Calculated properties

HSE06+D3(BJ) predicts that Pb incorporated on the As sublattice (Pb_As) (3-fold site) in As₃Se₂ (space group R-3m) (substituted fraction x = 1/21) has a substitution energy E_sub of -0.37 eV.

SOGGA gives Pb incorporated on the Pd sublattice (Pb_Pd) in cubic palladium diselenide (substituted fraction x = 1/8) (remark: doubtful) a substitution energy E_sub of 1.18 eV.